Simulation summary

## intermetallic MoAl$_{5}$ (space group P6$_{3}$22)
PBE results
volume of the unit cell: 185.7 Å³
number of formula units Z: 2

## K$_{2}$Na$_{2}$SSe (space group P4mm)
PBEsol results
volume of the unit cell (6 atoms): 161.0 Å³

## CuAgSe$_{4}$O$_{10}$ (space group P$\bar{1}$)
SevenNet-0+D3(BJ) (machine-learned potential) results
volume of the unit cell: 239.4 Å³
number of atoms in the cell: 16
volume per atom: 14.96 Å³

## SbS$_{2}$ (space group C2/m)
r2SCAN+rVV10 results
volume of the unit cell: 574.6 Å³
number of formula units Z: 8
volume per atom: 23.94 Å³

## Zn$_{2}$OS (space group I$\bar{4}$2d)
r2SCAN+rVV10 results
volume of the unit cell: 241.0 Å³
number of atoms in the cell: 16

## TaVGe (space group Imma)
PBEsol results
volume of the unit cell: 176.8 Å³
number of formula units Z: 4

## ZrO$_{2}$ (zirconium oxide) (space group Pnma)
PBE results
volume of the unit cell (12 atoms): 257.9 Å³

## KVO$_{3}$ (potassium vanadium oxide) (space group Pbcm)
r²SCAN results
volume of the unit cell: 313.0 Å³
number of atoms in the cell: 20
volume per atom: 15.65 Å³

## K$_{2}$FeCuSb$_{2}$ (potassium iron copper antimonide) (space group P$\bar{4}$m2)
r²SCAN results
volume of the unit cell (Z = 1): 163.6 Å³
volume per atom: 27.27 Å³

## TlGaSeTe (space group Amm2)
MACE-MPA-0 (machine-learned potential) results
volume of the unit cell (Z = 8): 977.7 Å³

## fluorite-type AuIn$_{2}$
WC results
volume of the unit cell (12 atoms): 280.2 Å³

## AlGaP$_{2}$S$_{8}$ (space group C2)
MACE-MPA-0+D3(BJ) (machine-learned potential) results
volume of the unit cell (24 atoms): 511.6 Å³

## intermetallic LiSc$_{4}$Co$_{2}$ (space group R$\bar{3}$m)
r²SCAN results
remark: doubtful: it relaxed to a cell whose proportions differ from the given one's by over 8%
volume of the unit cell (hexagonal axes, Z = 3): 374.4 Å³

## PtCu3 (space group Pm-3m)
PBEsol results
volume of the unit cell (Z = 1): 49.32 Å³

## KSc$_{3}$Se$_{4}$ (potassium scandium selenide) (space group P6$_{3}$/mmc)
r²SCAN results
volume of the unit cell (16 atoms): 369.4 Å³
volume per atom: 23.09 Å³

## trirutile MgTa$_{2}$O$_{6}$
PBEsol results
volume of the unit cell: 205.0 Å³
number of formula units Z: 2

## Cd$_{2}$ZnSeTe$_{2}$ (space group Imm2)
SevenNet-0 (machine-learned potential) results
volume of the unit cell (12 atoms): 381.2 Å³

## SrTlO$_{6}$Br (space group P312)
PBEsol results
remark: doubtful: two programs disagree under PBEsol
volume of the unit cell (9 atoms): 130.9 Å³

## AlBr$_{3}$ (aluminum bromide) (space group P2$_{1}$/c)
RPBE results
remark: it relaxed far from the starting structure
volume of the unit cell: 909.1 Å³
number of formula units Z: 4

## Ti2Cu6B (space group Fm-3m)
r²SCAN results
volume of the unit cell (Z = 4): 442.1 Å³
volume per atom: 12.28 Å³

## Mg$_{2}$Cu$_{2}$HfSiO$_{8}$ (space group C2/m)
PBEsol results
volume of the unit cell: 294.8 Å³
number of atoms in the cell: 28
volume per atom: 10.53 Å³

## SnO$_{2}$ (tin oxide) (space group P3$_{2}$21)
MACE-MPA-0 (machine-learned potential) results
volume of the unit cell (Z = 3): 174.2 Å³

## CaBi$_{2}$B$_{4}$O$_{10}$ (space group P$\bar{1}$)
r²SCAN results
volume of the unit cell: 402.9 Å³
number of formula units Z: 2

## NaLi$_{2}$Sb (sodium lithium antimonide) (space group Fm$\bar{3}$m)
PET-MAD-S 1.6 (machine-learned potential) results
volume of the unit cell (16 atoms): 312.7 Å³
volume per atom: 19.55 Å³